{"compound": "CmSi3N5", "space_group": "P212121", "method": "r2SCAN meta-GGA", "energy above hull [meV/atom]": 14, "cohesive energy [eV/atom]": 6.03, "density [g/cm³]": 6.41, "net moment [μB per formula unit]": 0.00, "formation energy with spin-orbit coupling [eV/atom]": -1.388}
{"compound": "BaN₈Si₆", "space_group": "Imm2", "method": "r2SCAN meta-GGA", "energy above hull [meV/atom]": 0.0, "cohesive energy [eV/atom]": 5.88, "density [g/cm³]": 3.86}
{"compound": "Co₃CuF₁₂Rb₂", "space_group": "P1̄", "method": "r2SCAN+U", "energy above hull [meV/atom]": 10, "density [g/cm³]": 3.94}
{"compound": "Cs₂ErF₆Na double perovskite", "method": "r2SCAN meta-GGA", "remark": "4f levels left out", "energy above hull [meV/atom]": 0.0, "density [g/cm³]": 5.22}
{"compound": "C₁₃H₈ClNO₃", "space_group": "P1̄", "method": "r2SCAN+rVV10", "energy above hull [meV/atom]": 390, "cohesive energy [eV/atom]": 5.24, "density [g/cm³]": 1.61}
{"compound": "K2H2S", "space_group": "I4/mmm", "method": "r2SCAN meta-GGA", "energy above hull [meV/atom]": 0.0, "cohesive energy [eV/atom]": 2.63, "density [g/cm³]": 1.82}
{"compound": "As₇Ga₈Sb", "space_group": "F4̄3m", "method": "r2SCAN meta-GGA", "energy above hull [meV/atom]": 18, "cohesive energy [eV/atom]": 3.24, "density [g/cm³]": 5.32, "formation energy with spin-orbit coupling [eV/atom]": -0.408}
{"compound": "Ba₃CuO₉Ru₂", "space_group": "P2₁/m", "method": "r2SCAN meta-GGA", "energy above hull [meV/atom]": 0.0, "cohesive energy [eV/atom]": 5.21, "density [g/cm³]": 6.64}
{"compound": "Dy₂OS₂", "space_group": "P2₁/c", "method": "r2SCAN meta-GGA", "remark": "4f levels left out", "energy above hull [meV/atom]": 9, "density [g/cm³]": 7.01}
{"compound": "Li3Mg2PuO6", "space_group": "C2/m", "method": "r2SCAN meta-GGA", "energy above hull [meV/atom]": 52, "cohesive energy [eV/atom]": 5.03, "density [g/cm³]": 5.57, "formation energy with spin-orbit coupling [eV/atom]": -2.695}
{"compound": "BaIMnO₂", "space_group": "Cmcm", "method": "r2SCAN+U+rVV10", "energy above hull [meV/atom]": 1, "density [g/cm³]": 4.93, "formation energy with spin-orbit coupling [eV/atom]": -2.310}
{"compound": "O₄PY", "space_group": "Cmcm", "method": "r2SCAN meta-GGA", "energy above hull [meV/atom]": 25, "cohesive energy [eV/atom]": 6.42, "density [g/cm³]": 4.21, "experiment": "O4PY (xenotime (zircon type), I41/amd): density 4.307 g/cm³ (299 K, X-ray density, X-ray diffraction)"}
{"compound": "Ag₅F₈Na₃", "space_group": "R3̄m", "method": "r2SCAN meta-GGA", "energy above hull [meV/atom]": 20, "cohesive energy [eV/atom]": 3.35, "density [g/cm³]": 5.70}
{"compound": "C₁₈H₁₆BrFO₂", "space_group": "P1", "method": "r2SCAN+rVV10", "energy above hull [meV/atom]": 222, "cohesive energy [eV/atom]": 5.00, "density [g/cm³]": 1.57}
{"compound": "C₆H₁₂CaO₁₂S₂", "space_group": "P1̄", "method": "r2SCAN+rVV10", "energy above hull [meV/atom]": 119, "cohesive energy [eV/atom]": 4.57, "density [g/cm³]": 1.86}
{"compound": "Cl₆CsNbTl", "space_group": "C2/c", "method": "r2SCAN+rVV10", "energy above hull [meV/atom]": 93, "cohesive energy [eV/atom]": 3.65, "density [g/cm³]": 3.63, "formation energy with spin-orbit coupling [eV/atom]": -1.659}